[r2SCAN+U] GdBiTi2O7 (P21): unit-cell volume (44 atoms) = 539.0 Å³
[DFT-PBEsol] rhombohedral Mo1 Ta1 Ti1 W5 (R3m, No. 160): conventional cell volume (hexagonal axes) = 378.8 Å³, number of formula units Z = 3